We ran r²SCAN+D3(BJ) on MoW3S8 [Imm2] and found that its cell volume is 430.6 Å³ and its number of formula units Z is 2.

We ran MACE-MPA-0 (machine-learned potential) on KZnP [P63/mmc] and found that its unit cell volume is 152.7 Å³, its number of formula units Z is 2 and its volume per atom is 25.44 Å³.

When Cd4ZnSe5 [I-4m2] is calculated with LC-ωPBE, the volume of the conventional unit cell (20 atoms) is 528.9 Å³.

We ran HSE06 hybrid DFT on TaTiCN [R3m] and found that its unit cell volume (hexagonal axes, Z = 3) is 123.1 Å³.

We ran r²SCAN+rVV10 on Ti7C3O5 [P3m1] and found that its unit cell volume is 154.0 Å³ and its number of formula units Z is 1.

We ran PET-MAD-S 1.6 (machine-learned potential) on eta-Ti3N2 and found that its unit-cell volume (hexagonal axes) is 168.3 Å³ and its number of atoms in the cell is 15.

When Ba2SnO3 [P2_1/c] is calculated with r2SCAN meta-GGA, the cell volume (24 atoms) is 506.2 Å³ and the volume per atom is 21.09 Å³.

We ran r²SCAN+rVV10 on CsCuZrTeSe2 [Cmcm] and found that its unit cell volume is 697.0 Å³ and its number of formula units Z is 4.

We ran LAK on Mg3TaIr4 [P4/mmm] and found that its volume of the unit cell (8 atoms) is 122.1 Å³ and its volume per atom is 15.26 Å³.

When vacancy-ordered double perovskite K2SnBr6 [Fm-3m] is calculated with r2SCAN meta-GGA, the unit cell volume is 1203 Å³ and the number of atoms in the cell is 36.

When Sn2Ge5Si [P3m1] is calculated with r²SCAN-L, the conventional cell volume is 205.2 Å³ and the number of formula units Z is 1.

We ran r²SCAN+D4 on hexagonal Pd2Ge and found that its volume of the unit cell is 134.2 Å³, its number of formula units Z is 3 and its volume per atom is 14.91 Å³.